{"compound": "Mo2N", "space_group": "P63/mmc", "method": "r2SCAN", "unscreened Drude plasma frequency ħω_p [eV]": 5.35, "minimum unscreened ħω_p over polarizations [eV]": 5.18, "energy of the lowest plasmon mode [eV]": 12.49, "opaque-surface solar absorptance α_sol [%]": 46, "fraction of daylight transmitted by a 10-nm-thick film [%]": 22, "spectral width of the indefinite-permittivity range [eV]": 0.00}
{"compound": "tetragonal Ga₂GeS", "space_group": "I4̄2d", "method": "r2SCAN", "enthalpy of formation [eV atom⁻¹]": -0.4}
{"compound": "NiPd6Ga2", "space_group": "Fmmm", "method": "r2SCAN", "n(Ni 3d) per atom summed over filled states": 8.7, "nickel 3d band centre (filled states only, Fermi level at zero) [eV]": -1.81, "n(Pd 4d) per atom summed over filled states": 9.3, "palladium 4d band centre (filled states only, Fermi level at zero) [eV]": -2.97, "n(Ga 4s) per atom summed over filled states": 1.1, "gallium 4s band centre (filled states only, Fermi level at zero) [eV]": -7.42}
{"compound": "monoclinic Ga₃Al₄BN₈", "space_group": "Cm", "method": "r2SCAN+rVV10", "calculated widest DOS gap near the Fermi level E_F [eV]": 3.432, "calculated energy gap between occupied and unoccupied states [eV]": 3.432}
{"compound": "ZrCoRhSi2", "space_group": "I-4m2", "method": "r2SCAN", "modulus of elasticity in shear [GPa]": 107, "Young modulus [GPa]": 268, "Poisson's ratio": 0.25, "density ρ [g/cc]": 7.15, "bulk modulus [GPa]": 179, "universal anisotropy": 0.10}
{"compound": "Sn4GeSeTe4", "space_group": "R3m", "method": "HSE06", "atomic volume [Å3/atom]": 31}
{"compound": "hexagonal BaCuBi", "space_group": "P6₃/mmc", "method": "r2SCAN + spin-orbit coupling", "remark": "The undoped crystal's own electrons and holes change the coefficient by 10 μV/K or more up to 10²⁰ per cm³ at 300 K, up to 10²⁰ at 600 K and up to 10²⁰ at 900 K, and the second set's often at heavier doping and lower temperature too. Those values, of which some even have their sign reversed, hang on the overlap, and on giving electrons and holes the same relaxation time. r2SCAN can close a real gap", "Seebeck coefficient S_a of the undoped material at 300 K [μV K⁻¹]": -17, "Seebeck coefficient S_a of the undoped material at 600 K [μV K⁻¹]": -19, "Seebeck coefficient S_a of the undoped material at 900 K [μV K⁻¹]": -16, "intrinsic Seebeck coefficient along the c axis at 300 K [μV K⁻¹]": -50, "intrinsic Seebeck coefficient along the c axis at 600 K [μV K⁻¹]": -47}
{"compound": "monoclinic wolframite-type copper tungstate", "system": "(110) slab, top layer O, then O, from the bulk band edges", "method": "HSE06", "surface electron affinity [eV]": 5.8}